Simulation summary

We ran HISS on Mg4NiRh (Cmmm) and found that its lowest zone-center optical phonon frequency (negative if imaginary) is 149.8 cm-1.
We ran HSE on CrB-type ScSi (at 5 GPa) and found that its lowest zone-center optical phonon frequency (negative if imaginary) is 202.2 cm-1.
We ran GGA-PBEsol on tetragonal TiSrGe (P4/nmm, No. 129) (in the SrMnGe lattice) and found that its lowest zone-center optical phonon frequency (negative if imaginary) is 86.48 cm-1.
We ran r²SCAN on BaPd2Sn2 (C2/m) (+2.4% uniaxial strain along [100]) and found that its lowest zone-center optical phonon frequency (negative if imaginary) is 52.96 cm-1.
We ran r²SCAN on orthorhombic Ag<sub>2</sub>SiSe<sub>3</sub> (Cmc2<sub>1</sub>, No. 36) and found that its lowest zone-center optical phonon frequency (negative if imaginary) is 20.32 cm-1.
When rhombohedral GaIn<sub>3</sub>Se<sub>2</sub>S<sub>2</sub> (R3m, No. 160) (biaxial ε<sub>∥</sub> = -1%, (0001) plane) is calculated with rVV10, the lowest zone-center optical phonon frequency (negative if imaginary) is 20.10 cm-1.
When rhombohedral MnV<sub>3</sub>Zr<sub>2</sub> (R-3m, No. 166) is calculated with HSE, the lowest zone-center optical phonon frequency (negative if imaginary) is 168.9 cm-1.
When tetragonal Al<sub>3</sub>P<sub>2</sub>N (I-4m2, No. 119) is calculated with GGA-PBEsol, the lowest zone-center optical phonon frequency (negative if imaginary) is 119.6 cm-1.
When 4H-Ag (biaxial ε<sub>∥</sub> = -2%, (0001) plane) is calculated with DFT-LDA, the lowest zone-center optical phonon frequency (negative if imaginary) is 50.39 cm-1.
When rhombohedral ZrTeHI (R3m, No. 160) is calculated with rVV10, the lowest zone-center optical phonon frequency (negative if imaginary) is 86.83 cm-1.
We ran HSE on orthorhombic ZnRh<sub>2</sub>Ir (Cmmm, No. 65) and found that its lowest zone-center optical phonon frequency (negative if imaginary) is 68.07 cm-1.
When monoclinic Nb<sub>2</sub>PbO<sub>6</sub> (C2/m, No. 12) (biaxial ε<sub>∥</sub> = +1.5%, (001) plane) is calculated with r²SCAN, the lowest zone-center optical phonon frequency (negative if imaginary) is 48.01 cm-1.
We ran MACE-MPA-0 (machine-learned potential) on orthorhombic Ta<sub>2</sub>MgO<sub>6</sub> (Imm2, No. 44) and found that its lowest zone-center optical phonon frequency (negative if imaginary) is 68.62 cm-1.
We ran HSE12 on tetragonal PtRh<sub>2</sub>Hf (P4/mmm, No. 123) (in the HfRh<sub>2</sub>Ni lattice) and found that its lowest zone-center optical phonon frequency (negative if imaginary) is 150.4 cm-1.
We ran PET-OMAD-S+D3(BJ) (machine-learned potential) on monoclinic Cd<sub>2</sub>Cu<sub>2</sub>Ba<sub>2</sub>S<sub>5</sub> (C2/m, No. 12) and found that its lowest zone-center optical phonon frequency (negative if imaginary) is 25.94 cm-1.
When Co2TaSi2 (I4/mmm) is calculated with PET-OMat-S (machine-learned potential), the lowest zone-center optical phonon frequency (negative if imaginary) is 117.5 cm-1.